{"compound": "scandium digermanate", "space_group": "Fd-3m", "method": "r2SCAN+rVV10", "D_calc [g cm⁻³]": 5.23, "E_compound − E_competing phases [meV per atom]": -27, "cohesive energy of the solid [eV/atom]": 6.17}
{"compound": "Ga14 O33 Sr12", "space_group": "I-4", "method": "r²SCAN", "D_calc [g cm⁻³]": 4.23, "E_compound − E_competing phases [meV per atom]": 37, "cohesive energy of the solid [eV/atom]": 5.16}